Computed values

NbSe2Cl2 (space group P-1), self-trapped electron; r2SCAN+rVV10; EST: 0.27 eV; trap level below the conduction band edge: 0.83 eV; lattice distortion energy: 0.56 eV; activation energy for hopping: 0.27 eV
Mn2Ga2Sn (space group C2/m, no. 12); DFT-r2SCAN; magnetic moment per atom: 0.00 μ_B/atom
K2Ge2TaNbO10 (space group Pna21, no. 33); DFT-r2SCAN; mass per unit volume: 4.40 g/cm3
arsenopyrite-type RuAsS; DFT-r2SCAN; average volume per atom: 16.2 Å³/atom
LaV0.75Y0.25O3 (space group Pnma, no. 62), random-alloy phase; r2SCAN+U; E_form: -3.38 eV/atom
Pd(SeO3)2 (space group P21/c, no. 14), calculated at 600 K; DFT-r2SCAN; Λ_median of heat-carrying phonons: 36 nm; median speed of heat-carrying phonons: 2.7 km s⁻¹; median lifetime of heat-carrying phonons: 12 ps
CsGe2Cl5 (space group I4/mcm, no. 140); r2SCAN+rVV10 shifted to the HSE06 gap; lowest photon energy with direct absorption coefficient α_dir ≥ 1 μm⁻¹: 3.71 eV; calculated E_onset − Eg: 0.08 eV; lowest photon energy with direct absorption coefficient α_dir ≥ 10 μm⁻¹: 3.89 eV; α_dir(589 nm): 0.00 per μm; η_max of an ideal 0.5 μm thick solar cell (direct transitions only): 0.5 %
Y3Ni5Si (space group Imma, no. 74); DFT-r2SCAN; bare plasma frequency ωpl: 2.76 eV; Fermi-surface rms average of vF: 2.83 ×10⁵ m/s; resistivity–mean free path product (ρλ): 19.8 ×10⁻¹⁶ Ω m²; lowest plasma frequency ωp: 2.27 eV; largest intraband plasma frequency: 3.48 eV; resistivity–mean free path product along the best axis: 12.9 ×10⁻¹⁶ Ω m²
Nb3SeBr3Cl4 (space group P3m1, no. 156); r2SCAN+rVV10 shifted to the HSE06 gap; calculated E_onset − Eg: 0.00 eV; lowest photon energy with direct absorption coefficient α_dir ≥ 10 μm⁻¹: 1.82 eV; α_dir(589 nm): 6.7 per μm; η_max of an ideal 0.5 μm thick solar cell (direct transitions only): 26.0 %
Cs2CuAuCl6 (space group I4/mmm, no. 139), (100) face, film thickness 10.7 Å; DFT-PBEsol; surface electron affinity: 5.26 eV
Ti3AuO (space group Cmcm); DFT-r2SCAN; width of the hyperbolic region: 0.00 eV; average imaginary part of the interband relative permittivity (800–2500 nm): 41
rhombohedral antimony telluride (0001)/hexagonal molybdenum diselenide (0001) interface, fit 2; r2SCAN+rVV10 with HSE06 band edges; valence-band edge of Sb2Te3 above that of MoSe2: 0.516 eV; conduction-band edge of Sb2Te3 above that of MoSe2: -0.674 eV
BaMg2Pd2Ga2 (space group R-3m); DFT-r2SCAN; width of the hyperbolic region: 0.00 eV; average imaginary part of the interband relative permittivity (800–2500 nm): 31
KYGe2Cl8 (space group P-1, no. 2); r2SCAN+rVV10; average volume per atom: 28.9 Å³/atom
Gd3NbO7 (space group Pnma, no. 62); DFT-r2SCAN; 5d orbital population per Gd atom (occupied states): 1.1; band center ε_5d − E_VBM of occupied Gd states: -2.46 eV; 4f orbital population per Gd atom (occupied states): 7.1; band center ε_4f − E_VBM of occupied Gd states: -2.34 eV; 4d orbital population per Nb atom (occupied states): 2.5; band center ε_4d − E_VBM of occupied Nb states: -4.03 eV
scheelite-type calcium molybdate (space group I41/a, no. 88), C_{O}, growth conditions most conducive to defect formation; r2SCAN with HSE06 band edges (remark: further charges may be stable); ΔEf(q = +4) with the Fermi energy at the VBM: -5.67 eV; ΔEf(q = +3) with the Fermi energy at the VBM: -3.33 eV; ΔEf(q = +2) with the Fermi energy at the VBM: -1.25 eV; ΔEf(q = +1) with the Fermi energy at the VBM: 1.51 eV; ΔEf(q = 0) with the Fermi energy at the VBM: 4.68 eV; ΔEf(q = -1) with the Fermi energy at the VBM: 8.25 eV
BeCdSn2P4 (space group I-4, no. 82); Boltzmann equation in r2SCAN; fractional contribution of intermode tunnelling to κph at T = 300 K from the phonon Boltzmann equation in r2SCAN: 0.00 %; ratio of largest to smallest principal lattice thermal conductivity at 300 K from the phonon Boltzmann equation at the r²SCAN level: 1.08; minimum over directions of the lattice thermal conductivity κl at 300 K from r2SCAN Boltzmann transport: 17.15 W/(m·K); mean relative phonon linewidth at 300 K (BTE, r2SCAN): 0.50 %; average lattice thermal conductivity at 300 K from the Boltzmann transport equation with r2SCAN: 18.08 W/(m·K)
CuCoV4O12 (space group P1, no. 1); r2SCAN+U; maximum phonon frequency: 1016 cm-1; maximum ωLO(Γ): 1013 cm-1; centroid of the phonon DOS: 394 cm-1; Debye temperature from the mean phonon frequency: 756 K; largest phonon DOS gap: 66 cm-1; zero-point energy: 73.3 meV per atom
PdNi (space group Cmcm), spins ferromagnetic; LAK; calculated Eg: 0.00 eV
Sc2C (discandium carbide) (space group Fd-3m, no. 227); DFT-PBEsol; average volume per atom: 17.2 Å³/atom
ZnMnGa4S8 (space group C2, no. 5); DFT-r2SCAN; ΔE to next VB (same spin): 0.07 eV
cadmium (10-10)/tungsten disulfide monolayer; r2SCAN+rVV10; sheet-induced vacuum level shift: 0.203 eV
Sb2O3 (antimony(III) oxide) (space group Pccn, no. 56), N_{O}, Wyckoff position 8e at (0.15, 0.06, 0.86); r2SCAN with HSE06 band edges; Ec − ε(0/+1): 2.61 eV; ε(-1/0) − Ev: 0.70 eV; Ec − ε(-1/0): 2.49 eV
Ta2NbN3 (space group P-62c, no. 190); DFT-PBEsol (remark: without LO-TO splitting); highest-frequency Γ mode without LO–TO splitting: 687 cm-1